Computed values

LiBiCu2O4 (P4/nmm, #129) | r²SCAN | mean spins with what they induce (Cu): 0.84 μB